Task: estimate the r²SCAN+DMFT at 600 K with a fixed double counting result for Mn9Fe4Ga11 (Cmmm).
Answer: magnetic ions' share of the states at the poorer edge of the gap by DMFT, taken as 0 if there is no gap or a wide band sets it 0.00 %

Q: What does r2SCAN meta-GGA give for LiCuGa₂S₄ (I4̄, no. 82)?
A: The formation energy is -0.95 eV per atom.

Task: estimate the r²SCAN+rVV10 result for C16H24N2NiO10S2 (P-1).
Answer: other spins edge below the valence band top 0.00 eV and other spins edge above the conduction band bottom 0.00 eV

Q: What does r²SCAN+U give for CoFeAu₂O₄ (R3̄m, no. 166)?
A: The shear modulus is 63 GPa and the Young's modulus is 167 GPa.

Task: estimate the r²SCAN+rVV10 result for non-crystalline B₃₅C₅₆H₉ (at.%, ρ = 2.450 g/cm³) (remark: a learned potential made the glass; this method failed its lab check; its conductivities tend to be low).
Answer: Allen-Feldman thermal conductivity at 300 K 1.73 W/(m K) and thermal diffusivity at 300 K 0.774 mm²/s

Task: estimate the DFT (PBEsol) result for BeCdZnS₃ (Cm, no. 8).
Answer: formation energy -0.83 eV per atom

Q: What does r²SCAN + SOC give for electron carriers in Ba₂Lu₂O₅ (Ima2, no. 46)?
A: The highest power factor over relaxation time (300 K) is 3.0 ×10¹⁰ W/(m K² s), the highest power factor over relaxation time (600 K) is 7.9 ×10¹⁰ W/(m K² s) and the highest power factor over relaxation time (900 K) is 13 ×10¹⁰ W/(m K² s).

Task: estimate the MACE-MPA-0 (machine-learned potential) result for InAlB₂P₄ (I4̄2m, no. 121).
Answer: bulk modulus 79 GPa